Calculated properties

Calculations on a tetragonal titanium trialuminide (001)/hexagonal cobalt(101̄0) stack with r2SCAN+rVV10 yield a work of separation of 4.26 J/m², a shortest distance across of 2.30 Å and a contact potential of -0.503 eV. Calculations on Pd5 Se1 Zn1 (P4/mmm, #123) with r2SCAN yield a nearest neighbours (Pd–Se) of 2.55 Å, a nearest neighbours (Pd–Pd) of 2.74 Å and a nearest neighbours (Pd–Zn) of 2.74 Å. With r2SCAN, we obtain for Cu3 F3 O4 P1 (R3, #146) a formation energy of -1.61 eV per atom. Calculations on Au1 S1 (C2/m, #12) (T/K = 300) with r2SCAN+rVV10 yield a frequency below which heat is carried in 100 nm grains (50%) of 90 cm-1 and a frequency below which heat is carried in 100 nm grains (90%) of 141 cm-1. Calculations on the K vacancy (V_K) in At5 Br3 K8 (R3̄m, #166) (18h site at (0.16, 0.84, 0.59)) with HSE06 yield a transition level above valence band (+1/-1) of 1.24 eV and a transition level below conduction band (+1/-1) of 2.78 eV. With r2SCAN+U, we obtain for a (110)-oriented Ca1 Mo1 O5 Si1 surface (C2/c, #15) (O termination above CaSiO) a moment within spheres of topmost atoms (Mo) of 1.02 μB. Calculations on S8 Ti1 V3 (P6₃mc, #186) with r2SCAN yield a volume of 18.4 Å³ per atom. Calculations on full-Heusler FeCo₂Ge ((110) plane strained biaxially by -2%) with r2SCAN yield a largest spin moment on one atom of 3.090 μB, an energy relative to the unstrained cell of 12.72 meV/atom and a mean in-plane stress, positive in tension of -9.148 GPa. Calculations on Ac1 La2 Te6 Tl3 (C2/m, #12) with r2SCAN+rVV10 yield a volume of 38.1 Å³ per atom. With r2SCAN+rVV10 shifted to the HSE06 gap, we obtain for C14H40Si6 (P-1) an onset of direct absorption at 1 per μm of 6.25 eV, a calculated onset above band gap of 0.19 eV, an onset of direct absorption at 10 per μm of 7.45 eV, a direct absorption at 589 nm of 0.00 per μm and an efficiency of an ideal solar cell 0.5 μm thick by direct absorption of 0.0 %. Calculations on Mn1 Ru1 Sc1 (Imma, #74) with r2SCAN yield a states at the Fermi level per eV per atom of its element (Sc 3d) of 0.63, a states at the Fermi level per eV per atom of its element (Mn 3d) of 0.42 and a states at the Fermi level per eV per atom of its element (Ru 4d) of 0.77. Calculations on Ga1 Pd1 Zr1 (P6₃/mmc, #194) with r2SCAN yield a quadrupole coupling size (Pd) of 155 MHz, a highest NQR line (Pd) of 46.5 MHz, a field gradient Vzz (Ga) of 10.6 ×10²¹ V/m², a field gradient's asymmetry (Ga) of 0.00, a quadrupole coupling size (Ga) of 44.0 MHz and a highest NQR line (Ga) of 22.0 MHz.